{"formula": "Se6Ta2Ti", "sg": "C2/m", "xc": "r2SCAN+rVV10", "energy above the hull (EAH) [meV atom⁻¹]": 19, "crystal binding energy relative to isolated atoms [eV atom⁻¹]": 5.24, "DOS(E_F) [per eV per atom]": 0.45, "bare Sommerfeld coefficient [mJ/(mol K²)]": 9.45, "D_calc [g/cm3]": 7.21, "energy of formation including the spin-orbit interaction [eV atom⁻¹]": -1.039}